Computed values

- CdPbTe2 (R-3m): DFT-PBEsol volume of the unit cell (hexagonal axes, 12 atoms) 361.4 Å³, volume per atom 30.12 Å³